DFT results

Ni4CdB4 in Pmmn | r2SCAN meta-GGA | unit cell volume 166.3 Å³ | number of formula units Z 2
AuInSe2 in I-42m, No. 121 | HSEsol | unit cell volume (Z = 4) 447.4 Å³ | volume per atom 27.96 Å³
InAl4N2As3 in R3m, No. 160 | HSE06 hybrid DFT | unit cell volume (hexagonal axes) 554.5 Å³ | number of formula units Z 3
Tl2In2Te3 in R-3m | r2SCAN+rVV10 | unit cell volume (hexagonal axes) 758.3 Å³ | number of atoms in the cell 21
AcTaO4 in P21/c | r2SCAN meta-GGA | unit cell volume 671.5 Å³ | number of formula units Z 8
β-ThNi2P2 | r2SCAN meta-GGA | unit cell volume 151.1 Å³ | number of formula units Z 2
Mg3ZnO4 in P4/mmm, No. 123 | DFT (PBE) | unit cell volume 78.18 Å³ | number of formula units Z 1 | volume per atom 9.772 Å³
K4PdP2S8 in P-1, No. 2 | r2SCAN meta-GGA | unit cell volume (Z = 1) 396.4 Å³
CdRhCo2C in P4/mmm, No. 123 | SevenNet-0 (machine-learned potential) | unit cell volume 60.39 Å³ | number of atoms in the cell 5 | volume per atom 12.08 Å³
15R-SiC | PBE+D4 | unit cell volume (hexagonal axes) 308.9 Å³ | number of atoms in the cell 30
Mg3Ru2PtSn3 in P-62m, No. 189 | r2SCAN meta-GGA | unit cell volume 159.5 Å³ | number of formula units Z 1
InVO4 in I4_1/amd, No. 141 | HSE06 hybrid DFT | unit cell volume 291.8 Å³ | number of atoms in the cell 24
BaSrPd2Ge6 in Amm2 | SevenNet-l3i5 (machine-learned potential) | unit cell volume 438.3 Å³ | number of formula units Z 2 | volume per atom 21.91 Å³
Li2HfTa in Pmm2, No. 25 | SevenNet-l3i5 (machine-learned potential) | unit cell volume (4 atoms) 75.39 Å³
chalcopyrite CdSnP2 in I-42d | r2SCAN meta-GGA | unit cell volume 408.2 Å³ | number of atoms in the cell 16 | volume per atom 25.51 Å³
Mo2BC in Cmcm, No. 63 | r2SCAN meta-GGA | unit cell volume (Z = 4) 165.3 Å³
orthorhombic LaScO3 in Pnma | MACE-MPA-0 (machine-learned potential) | unit cell volume (20 atoms) 270.7 Å³ | volume per atom 13.53 Å³
CdHg4Se2Te3 in I-4m2, No. 119 | DFT-LDA | unit cell volume 609.7 Å³ | number of atoms in the cell 20
ZrSi5N8 in I-4, No. 82 | PET-OMat-S+D3(BJ) (machine-learned potential) | unit cell volume 295.0 Å³ | number of formula units Z 2
TiC in Cmmm, No. 65 | DFT (PBEsol) | unit cell volume 40.94 Å³ | number of formula units Z 2
Y2RhZn in Amm2, No. 38 | r2SCAN meta-GGA | unit cell volume 178.1 Å³ | number of formula units Z 2
Cd2SeTe in Cm, No. 8 | DFT (PBEsol) | unit cell volume 590.3 Å³ | number of atoms in the cell 24
La7B in R-3, No. 148 | r2SCAN meta-GGA | unit cell volume (hexagonal axes, Z = 3) 832.8 Å³
NaFeAmWO6 in P2_1, No. 4 | r2SCAN+U | unit cell volume 240.2 Å³ | number of atoms in the cell 20
Cd2ZnHgSe4 in Pc, No. 7 | Stillinger-Weber (force field) | unit cell volume (16 atoms) 423.8 Å³ | volume per atom 26.49 Å³
HfGeSi2O8 in P3m1, No. 156 | DFT (PBEsol) | unit cell volume (12 atoms) 247.9 Å³
KIrO2 in P63/mmc | r2SCAN meta-GGA | unit cell volume (8 atoms) 103.0 Å³ | volume per atom 12.87 Å³
Pt2MgGa in P4/mmm | WC | unit cell volume 60.66 Å³ | number of formula units Z 1 | volume per atom 15.16 Å³
Al5P2AsSb2 in Imm2, No. 44 | HSE06 hybrid DFT | unit cell volume 483.4 Å³ | number of formula units Z 2
SrMgPtGe2 in I-4m2, No. 119 | optB88-vdW | unit cell volume (10 atoms) 210.4 Å³
Mn3Sn in I4/mmm | SevenNet-l3i5 (machine-learned potential) (remark: doubtful: it relaxed to a cell whose proportions differ from the given one's by over 8%) | unit cell volume 124.7 Å³ | number of formula units Z 2 | volume per atom 15.59 Å³
GaAl4As2P3 in I-4m2, No. 119 | DFT (PBEsol) | unit cell volume (20 atoms) 427.4 Å³